Calculated properties

formula & symmetry & functional & result \\
\hline
ordered HgSe₀.₈Te₀.₂ & No. 119 & Stillinger-Weber (force field) & volume of the unit cell 584.0 Å³; number of atoms in the cell 20; volume per atom 29.20 Å³ \\
TiCrMnC & P4/nmm & r2SCAN & volume of the unit cell (8 atoms) 96.08 Å³ \\
rutile NbO₂ & No. 136 & HSE06 & unit cell volume (6 atoms) 69.63 Å³ \\
Ni2ZrAl & Fm-3m & r2SCAN0 & unit cell volume (Z = 4) 223.5 Å³ \\
SSeZn₂ & No. 26 & PW91 & unit-cell volume 177.6 Å³; number of formula units Z 2 \\
F₇K₂W & No. 20 & r2SCAN+U & conventional cell volume 760.8 Å³; number of atoms in the cell 40 \\
I₂PdSe₆ & No. 2 & r2SCAN+D3(BJ) & volume of the conventional unit cell 259.4 Å³; number of atoms in the cell 9 \\
Pd3Si2 & R-3m & PBEsol & volume of the conventional unit cell (hexagonal axes, 15 atoms) 210.8 Å³ \\
AgFeRh4Al2 & P4/mmm & PET-OMat-S (machine-learned potential) & cell volume V (8 atoms) 113.3 Å³; volume per atom 14.16 Å³ \\
C₂NZr₃ & No. 71 & r2SCAN & cell volume (Z = 2) 153.0 Å³ \\
LaO₂TeY & No. 129 & r2SCAN & volume of the conventional unit cell (Z = 2) 208.1 Å³ \\
Nb₂Pd & No. 69 & PET-MAD-S 1.6 (machine-learned potential) & unit cell volume (Z = 4) 202.7 Å³ \\
Na₇W & No. 200 & PBE & cell volume 234.2 Å³; number of formula units Z 1 \\
HHgS₂Ta & No. 160 & r2SCAN+rVV10 & unit cell volume (hexagonal axes, 15 atoms) 266.8 Å³ \\
Ag₂Te & No. 19 & PBEsol & volume of the unit cell (Z = 4) 264.6 Å³ \\
GaO & No. 71 & PET-OMAD-S (machine-learned potential) & unit cell volume (Z = 4) 108.1 Å³ \\